First-principles data

L12 YAl3 (space group Pm-3m) | r2SCAN | interband ε_2 at 0.5 eV: 3.4 | interband ε_2 at 0.75 eV: 6.5 | interband ε_2 at 1 eV: 12 | interband ε_2 at 1.25 eV: 15 | interband ε_2 at 1.5 eV: 16 | interband ε_2 at 2 eV: 34
Zr2NiN (space group No. 63) | r2SCAN | interband ε_2 at 3 eV: 13 | interband ε_2 at 5 eV: 6.8
CaGa2Sb2 (space group No. 166) | r2SCAN+rVV10 | interband ε_2 at 3 eV: 19 | interband ε_2 at 5 eV: 9.1
Ca5In6 (space group No. 71) | r2SCAN | interband ε_2 at 0.5 eV: 43 | interband ε_2 at 0.75 eV: 29 | interband ε_2 at 1 eV: 33 | interband ε_2 at 1.25 eV: 26 | interband ε_2 at 1.5 eV: 20 | interband ε_2 at 2 eV: 11
La3Al (space group No. 221) | r2SCAN | interband ε_2 at 0.5 eV: 50 | interband ε_2 at 0.75 eV: 39 | interband ε_2 at 1 eV: 46 | interband ε_2 at 1.25 eV: 43 | interband ε_2 at 1.5 eV: 33 | interband ε_2 at 2 eV: 29
Fe2CoAlC (space group No. 123) | r2SCAN | interband ε_2 at 3 eV: 11 | interband ε_2 at 5 eV: 10
YPd4As2 (space group No. 65) | r2SCAN | interband ε_2 at 3 eV: 12 | interband ε_2 at 5 eV: 6.1
Ba2AuAs3 (space group No. 69) | r2SCAN+rVV10 | interband ε_2 at 0.5 eV: 9.8 | interband ε_2 at 0.75 eV: 5.6 | interband ε_2 at 1 eV: 9.5 | interband ε_2 at 1.25 eV: 11 | interband ε_2 at 1.5 eV: 11 | interband ε_2 at 2 eV: 15